Simulation summary

Within DFT (r2SCAN), the (001) surface of RbAlSi in P4/nmm is found to have a work function φ of 1.30 eV. Within DD-RSH-CAM, interstitial Ge in ilmenite-type MgGeO3 in R-3 (remark: further charges may be stable) is found to have a (0/+1) charge transition level above the VBM of 5.32 eV and a (0/+1) charge transition level below the CBM of 2.36 eV. Within DFT (r2SCAN), tetragonal SrRuO₃ in #140 is found to have a Ru 4d orbital occupancy per atom of 5.9, a Ru 4d-band center vs. E_F (occupied states) of -4.20 eV, an O 2p orbital occupancy per atom of 5.0 and an O 2p-band center vs. E_F (occupied states) of -4.49 eV. Within DFT (r2SCAN), monoclinic BaN₂ in #15 is found to have a lowest zone-center optical phonon frequency (negative if imaginary) of 87.77 1/cm. P4/nmm SnO(001) on Fm-3m CeO2(110) was studied in r2SCAN+rVV10 with HSE06 band edges, where its valence band discontinuity ΔE_v (positive if higher in the film) equals 1.82 eV and its conduction band discontinuity ΔE_c (positive if higher in the film) equals -1.41 eV. Within r2SCAN+rVV10, monoclinic RbK₂SnSb₃ in #8 is found to have an electric field gradient V_zz at Rb of -3.19 ×10²¹ V/m², an EFG asymmetry parameter η at the Rb site of 0.32, a magnitude of C_Q(Rb) of 10.3 MHz, a highest ν_NQR(Rb) of 5.24 MHz, an electric field gradient V_zz at Sn of -15.9 ×10²¹ V/m² and an EFG asymmetry parameter η at the Sn site of 0.40. Within r2SCAN+U, tetragonal ordered Ba₀.₅Sr₀.₅Ni₂V₂O₈ in #120 is found to have an electron effective mass in the ab plane of 6.2 m0 and a conduction-band effective mass along c of 19 m0. orthorhombic Nb₂Pd in #69 was studied in DFT (r2SCAN), where its volume per atom equals 16.8 Å3/atom. monoclinic RhAs₄ in #14 was studied in DFT (r2SCAN), where its plasma energy equals 3.51 eV, its rms electron group velocity at E_F equals 6.88 ×10⁵ m/s, its ρλ equals 29.2 ×10⁻¹⁶ Ω m², its min. plasma freq. equals 1.63 eV, its ħω_p (max) equals 4.20 eV and its ρ_0λ along the best axis equals 20.9 ×10⁻¹⁶ Ω m². Within r2SCAN+U+rVV10, tetragonal K₃Cu₂Br₇ in #139 is found to have an unscreened intraband plasma energy of 2.31 eV, a lowest of the three principal unscreened plasma energies of 0.37 eV, a lowest-energy plasmon of 1.64 eV, a spectral width of the transmission window above the plasmon of 0.00 eV, a solar absorptance α_s (opaque) of 69 % and a visible transmittance T_vis at a film thickness of 10 nm of 89 %. perovskite KUO₃ was studied in DFT (LDA), where its total magnetic moment per atom equals 0.20 μB per atom. hexagonal UOs₂ in #194 was studied in DFT (r2SCAN), where its rigidity modulus equals 28.7 GPa, its E equals 82.7 GPa, its Poisson's ratio (μ) equals 0.44, its density equals 19.3 g cm⁻³, its bulk modulus (K) equals 224 GPa and its universal anisotropy index (5G_V/G_R + K_V/K_R − 6) equals 0.95. Measurements on UOs2 (MgCu2 type (C15), Fd-3m) find a density of 19.42 g/cm³ (297 K, X-ray powder diffraction). Y3Se2 in R-3m was studied in r2SCAN+rVV10, where its Y 4d orbital occupancy per atom equals 2.1, its Y 4d-band center vs. E_F (occupied states) equals -2.69 eV, its Se 4p orbital occupancy per atom equals 4.6 and its Se 4p-band center vs. E_F (occupied states) equals -5.10 eV. orthorhombic Nb₂NiSeS₄ in #63 was studied in r2SCAN+rVV10, where its nearest-neighbour Ni–S distance equals 2.19 Å, its nearest-neighbour Ni–Se distance equals 2.35 Å and its nearest-neighbour Nb–S distance equals 2.43 Å. orthorhombic Mg₂ZrIr₂ in #65 was studied in DFT (r2SCAN), where its imaginary part of the interband dielectric function at 3 eV equals 13 and its imaginary part of the interband dielectric function at 5 eV equals 10. Within r2SCAN+rVV10, UH4I5 in I4 is found to have a ΔE_hull of 64 meV/atom, an E_coh of 2.74 eV/atom, a density of 4.14 g cm⁻³ and a formation enthalpy with spin-orbit coupling of -0.484 eV/atom. triclinic C₈H₁₈Cl₂N₆O₄Pt in #2 was studied in r2SCAN+rVV10, where its ΔE_hull equals 141 meV/atom, its E_coh equals 4.37 eV/atom, its density equals 2.46 g cm⁻³ and its formation enthalpy with spin-orbit coupling equals -0.457 eV/atom. perovskite GdScO₃ (001) on an orthorhombic Sc₂Te₃ (001) substrate was studied in r2SCAN+rVV10, where its work of interfacial separation equals 1.49 J m-2, its minimum distance across the interface d_min equals 1.99 Å and its interfacial dipole shift equals -1.99 eV. Within DFT (r2SCAN), monoclinic Ag₃Bi₄S₈ in #12 is found to have a reflectance at 450 nm of 45 %, a reflectance at 550 nm of 43 %, a reflectance at 633 nm of 42 % and a reflectance at 650 nm of 42 %. Within DFT (r2SCAN), Cs2NaBrF6 in I4/mmm is found to have an electron effective mass in the ab plane of 2.5 m0 and a conduction-band effective mass along c of 24 m0. tetragonal Rb₂TcBr₅Cl in #107 was studied in r2SCAN + spin-orbit coupling, where its magnetocrystalline anisotropy energy per unit volume equals 0.33 MJ/m³ and its magnetic anisotropy energy (MAE) equals 0.57 meV per magnetic atom. Within DFT (r2SCAN), hexagonal Nb₄GeC₂Sb in #187 is found to have an E_form of -0.53 eV/atom. monoclinic Rb₆I₃Br₂Cl in #12 was studied in r2SCAN+rVV10 shifted to the HSE06 gap, where its direct-transition absorption onset at α = 1 × 10⁴ cm⁻¹ equals 4.92 eV, its calculated absorption threshold measured from the band-gap energy equals 0.05 eV, its direct-transition absorption onset at α = 10 × 10⁴ cm⁻¹ equals 6.00 eV, its linear absorption coefficient (direct transitions, 589 nm) equals 0.00 per μm and its theoretical maximum power conversion efficiency of a 0.5 μm thick solar cell from direct absorption equals 0.0 %. Within r2SCAN with HSE06 band edges, crystalline Os3Nb on amorphous Al2O3 (remark: a learned potential made the glass; doubtful) is found to have a p-type Schottky barrier of 3.785 eV.